Computed values

When B2F2H10Sr3 (Cc) is calculated with r2SCAN, the magnetic moment per formula unit is 0.00 μB. We ran r²SCAN+rVV10 on the barium calcium telluride BaCaTe2 (P4/nmm) and found that its magnetic moment per formula unit is 0.00 μB. We ran r2SCAN on the nickel vanadium tungsten oxide Ni4VW3O16 (P1) (remark: the magnetic order is undecided) and found that its magnetic moment per formula unit is 7.04 μB. We ran r2SCAN on the gadolinium tungsten nickel boride GdWNiB6 (Imm2) and found that its magnetic moment per formula unit is 0.00 μB. We ran r2SCAN on BrCl2Na (R-3m) and found that its magnetic moment per formula unit is 0.00 μB. When primitive tetragonal B4Rh4Y is calculated with r2SCAN, the magnetic moment per formula unit is 0.00 μB. We ran r2SCAN on the hafnium lead carbide Hf6Pb3C4 (P-6m2) and found that its magnetic moment per formula unit is 0.00 μB. When the sodium germanide NaGe (P4/mmm) is calculated with r2SCAN, the magnetic moment per formula unit is 0.00 μB. When the lanthanum yttrium germanide LaY3Ge3 (R3c) is calculated with HSEsol, the magnetic moment per formula unit is 0.00 μB. We ran PBEsol on the Mn-Fe-Pt compound MnFe2Pt (R-3m) (remark: not the ground state) and found that its magnetic moment per formula unit is 8.63 μB. When the Ca-Pd-Cu compound Ca2Pd5Cu5 (Pmmm) is calculated with r2SCAN, the magnetic moment per formula unit is 0.00 μB. We ran PBEsol on the lithium silver iron telluride LiAgFeTe2 (C2/m) (remark: not the ground state) and found that its magnetic moment per formula unit is 3.13 μB. We ran r²SCAN+rVV10 on Be3MnTe4 (I-42m) and found that its magnetic moment per formula unit is 0.00 μB. We ran PBEsol on the Pr-Au-In compound PrAu3In2 (P-3m1) (remark: 4f moments left out) and found that its magnetic moment per formula unit is 0.00 μB. We ran PBEsol on CsF6HgMnRb (F-43m) (remark: another spin order may be lower) and found that its magnetic moment per formula unit is 3.0 μB. When O5Sb2Se (Aem2) is calculated with r²SCAN+rVV10, the magnetic moment per formula unit is 0.00 μB. We ran B3LYP on Ca16PdSn15O48 (R3) and found that its magnetic moment per formula unit is 0.00 μB. We ran r²SCAN+rVV10 on the Nb-Cu compound NbCu (Pmmn) and found that its magnetic moment per formula unit is 0.00 μB. We ran r²SCAN+rVV10 on zincblende BePo and found that its magnetic moment per formula unit is 0.00 μB. When the yttrium cobalt oxide Y2CoO5 (Pnma) is calculated with r²SCAN+U, the magnetic moment per formula unit is 3.00 μB. When Cu2AuBr8 (C2/m) is calculated with r²SCAN+U+rVV10, the magnetic moment per formula unit is 1.00 μB. We ran vdW-DF-C09 on AgFeO2 (Cmcm) and found that its magnetic moment per formula unit is 0.00 μB. When the Co-Zn-Al compound Co4ZnAl3 (Im-3m) is calculated with r2SCAN, the magnetic moment per formula unit is 0.00 μB. When LiPdAs (P63/mmc) is calculated with r2SCAN, the magnetic moment per formula unit is 0.00 μB. We ran HSE06 on AsBi4GaGe4O18 (Pm) and found that its magnetic moment per formula unit is 0.00 μB. When the K-Sn-Bi compound KSnBi (P6_3mc) is calculated with r2SCAN, the magnetic moment per formula unit is 0.00 μB. When PSU (P4/nmm) is calculated with HSE12s, the magnetic moment per formula unit is 1.99 μB. We ran r2SCAN on the gallium molybdenum nitride Ga2Mo3N6 (P6_3/mcm) and found that its magnetic moment per formula unit is 0.00 μB. When the Cr-Mn compound CrMn2 (Fmmm) is calculated with rSCAN (remark: doubtful; another spin order may be lower), the magnetic moment per formula unit is 2.46 μB. We ran r2SCAN on the Mn-Pd compound MnPd4 (Cmmm) and found that its magnetic moment per formula unit is 5.28 μB. When BaCo2GeO6 (I4/mmm) is calculated with r²SCAN+U, the magnetic moment per formula unit is 0.00 μB. We ran PBE on HSU (P6_3/mmc) and found that its magnetic moment per formula unit is 0.00 μB.